r²SCAN run on Cs2AuBr (space group No. 166) finished: calculated smallest direct gap = 3.511 eV
GW (G₀W₀@r2SCAN) run on ordered CuIn0.5Al0.5S2 (space group No. 121) finished: calculated smallest direct gap = 1.267 eV
SG4 run on La3O4I (space group P4/mmm) finished: calculated smallest direct gap = 2.874 eV
HSE06+D3(BJ) run on Hf2Sn3S10 (space group No. 164) finished: calculated smallest direct gap = 2.389 eV